Computed values

Crystal & Symmetry & Functional & Complexity factor N$_v$*K* at a hole doping level of 10²⁰ cm⁻³ and T = 600 K & Ratio of best-axis to polycrystalline power factor (n-type) \\
\hline
BeSrAsH & P4/nmm, #129 & DFT (r2SCAN) & 2.8 & 1.36 \\